Within DFT-PBEsol, Al4 Cu2 Fe1 (R-3m) is found to have a unit cell volume (hexagonal axes, Z = 3) of 286.2 Å³.

Ac3 Al1 S6 (Cmc2_1) was studied in r2SCAN+rVV10, where its unit cell volume equals 1128 Å³ and its number of atoms in the cell equals 40.

Within DFT-r2SCAN, Al8 Mn4 Pr1 (I4/mmm) is found to have a unit cell volume (Z = 2) of 415.2 Å³.

Within HSE06+D3, tellurium dioxide (TeO2) (Fdd2) is found to have a unit cell volume of 363.6 Å³ and a number of formula units Z of 8.

Within optB88-vdW, Cd2 La3 Sn4 (C2/m) is found to have a unit cell volume (18 atoms) of 535.1 Å³.

Within DFT-PBE, TaMoN2 (P3m1) is found to have a unit cell volume of 101.1 Å³ and a number of formula units Z of 2.

platinum digermanide (PtGe2) (Pnnm) was studied in DFT-HSE06, where its unit cell volume (Z = 2) equals 105.2 Å³.

Within rev-vdW-DF2, Co1 Fe1 I1 P1 (Pmm2) is found to have a unit cell volume (4 atoms) of 73.97 Å³.